r²SCAN+rVV10 run on Nb3SeS3 (P21/m) finished: shear modulus of elasticity = 53 GPa, Young's modulus E = 135 GPa
r2SCAN meta-GGA run on As2 Hf3 P2 Ti1 (P3m1) finished: unscreened plasma frequency = 2.76 eV, RMS Fermi velocity = 4.35 ×10⁵ m/s, ρ·λ = 30.8 ×10⁻¹⁶ Ω m², smallest intraband plasma frequency = 2.03 eV, maximum plasma frequency = 3.06 eV, resistivity–mean free path product along the best axis = 25.7 ×10⁻¹⁶ Ω m²
HSE06 hybrid DFT run on S4 Se1 Zn5 (I-4) finished: theoretical band-gap energy = 3.06 eV
r2SCAN meta-GGA run on HfZrZn4 (Immm) finished: shear modulus of elasticity = 78.1 GPa, Young's modulus E = 192 GPa, transverse contraction ratio = 0.23, density = 8.78 g/cm³, incompressibility K = 118 GPa, elastic anisotropy (universal index) = 0.24
r²SCAN+U shifted to the HSE06 gap run on Ba2CaCuNi2F14 (Cc) finished: n (E ∥ b, λ = 589 nm) = 1.32, index of refraction at 589 nm for light polarized 27° from the c-axis = 1.60, 589 nm refractive index along an indicatrix axis inclined at 29° to a = 1.73
r²SCAN+D3(BJ) run on Hf4 S8 Te2 Zr1 (C2/m), at 1.5 GPa finished: cell volume per atom = 23.4 Å^3/atom
r2SCAN meta-GGA run on B1 Cl1 K4 N2 (P21) finished: density = 2.06 g/cm³, energy relative to competing phases = 29 meV atom⁻¹, cohesive energy (E_coh) = 3.51 eV atom⁻¹
DFT (PBEsol) run on Hf2Ir2CoNiAl2 (P-4m2) finished: electronic DOS in a window of about ±0.2 eV centered on the Fermi energy = 0.498 states/eV per atom, spin polarization around the Fermi energy = 17.79 %, largest atomic spin magnetic moment = 0.993 Bohr magnetons
r2SCAN meta-GGA run on Ce1 Na4 Sc3 Se8 (R-3m) finished: Vzz(Sc) = 0.54 ×10²¹ V/m², electric field gradient asymmetry η at the scandium nucleus = 0.97, modulus of the scandium nuclear quadrupole coupling e²Qq/h = 2.90 MHz, highest pure quadrupole resonance frequency of scandium = 0.558 MHz
r2SCAN meta-GGA run on Ir1 Si3 Sm1 (I4mm) finished: resistivity–mean free path product along the worst axis = 20.4 ×10⁻¹⁶ Ω m²
r2SCAN meta-GGA run on Al2 Ca1 S4 (Cccm), at 300 K finished: cubic-to-harmonic force ratio in percent at classical thermal displacements = 16, percent 4-phonon contribution to τ⁻¹ of heat-carrying phonons = 13, off-diagonal contribution to lattice thermal conductivity in percent = 7
BEEF-vdW run on Pb1 Ti3 (Cmcm) finished: cell volume per atom = 18.7 Å^3/atom